First-principles data

MgMnO4Sn (Imma); HSE; sizes of the largest moments within atomic spheres (Mn): 4.24 μB
CuPd2Sn (P4/mmm), at 6 GPa; r²SCAN; change in volume: -3.425 %
CoNi3Si4Ta4 (Pmm2); r2SCAN+rVV10; density of states within about 0.4 eV of the Fermi level: 0.389 states/eV per atom
Pd2Ni (I4/mmm), +3% uniaxial strain along [001], other dimensions held; HSE; density of states within about 0.2 eV of the Fermi level: 0.304 states/eV per atom; spin polarisation near the Fermi level: -33.61 %; largest spin moment on one atom: 1.380 μB; energy relative to the unstrained cell: 7.973 meV/atom; uniaxial stress, positive in tension: 6.078 GPa
BaAl2Po4 (I422); GGA-PBEsol; volume: 36.4 Å³ per atom
Cd5SSeTe3 (R3m); r²SCAN; lowest optical phonon at the zone centre (negative if imaginary): 21.34 cm⁻¹
Al4Ca2Ge2Ni (I4/mmm); r²SCAN; unscreened plasma energy of free electrons: 2.20 eV; least unscreened plasma energy over polarisations: 1.44 eV; lowest plasmon: 15.04 eV; sunlight absorbed by an opaque piece: 53 %; daylight through a 10 nm film: 20 %; width of hyperbolic range: 0.00 eV
Nb5Sn (Cmmm); HSE; lowest optical phonon at the zone centre (negative if imaginary): 96.45 cm⁻¹